LaLuV2O8 [I-4m2], +1% equibiaxial strain in (001) by LDA -> calculated minimum direct band gap 2.908 eV
kesterite-type copper zinc tin sulfide, uniaxial strain ∥ [001]: +3%, transverse dimensions constant by HSE12s -> calculated minimum direct band gap 1.702 eV, energy relative to the unstrained structure 5.280 meV per atom, σ_uniaxial (tensile > 0) 2.756 GPa
Sr2SiGeO6 [P21], on the lattice of Ba2SiGeO6 by PBEsol -> calculated minimum direct band gap 3.616 eV
chalcopyrite copper aluminium diselenide [I-42d] by r2SCAN -> calculated minimum direct band gap 1.499 eV; vs observed: band gap = 2.7 eV
ordered Rb0.4Na0.6Br [C2/m], +1% axial strain in the [001] direction by HSE06 -> calculated minimum direct band gap 5.195 eV
GeH3BCl5PSi [P21/m], external pressure of 1 GPa by GW (G0W0 from r2SCAN) -> calculated minimum direct band gap 5.085 eV
C6N6O3 [P63/m] by HSE06+D3(BJ) -> calculated minimum direct band gap 3.794 eV, hole effective mass mh* harmonically averaged over directions 5.743 m0, shear modulus (VRH average) 4.62 GPa, Young's modulus (Voigt–Reuss–Hill average) 11.75 GPa, single-crystal elastic constant C11 16.91 GPa, single-crystal elastic constant C12 3.32 GPa
delafossite LaCuO2 [R-3m], -1.5% biaxial strain in the (11-20) plane by HSE06 -> calculated minimum direct band gap 3.909 eV, energy relative to the unstrained structure 5.169 meV per atom, mean biaxial stress (tension positive) -3.084 GPa
C2N4O4Se3 [C2/c], at the lattice parameters of C2N4O4S3 by rVV10 -> calculated minimum direct band gap 0.883 eV
gallium monoxide (GaO) [Immm] by HISS -> calculated minimum direct band gap 3.771 eV
Cd6S5Se [R3m] by HSE06 -> calculated minimum direct band gap 1.745 eV
ordered Mg0.25Cd0.5Hg0.25Te [Pm], external pressure of 2 GPa by HSE06 -> calculated minimum direct band gap 1.418 eV
PtAgO2 [P2/m] by r2SCAN -> calculated minimum direct band gap 0.992 eV
Li2HfN2 [P-3m1] by QSGW -> calculated minimum direct band gap 4.487 eV
C18H8Se4 [P21/c], at the lattice parameters of C18H8S4 by HSE06+D3 -> calculated minimum direct band gap 2.382 eV, hole effective mass mh* harmonically averaged over directions 1.018 m0
Ba2AlAsO6 [Fm-3m] by GW (G0W0 from HSE06) -> calculated minimum direct band gap 3.257 eV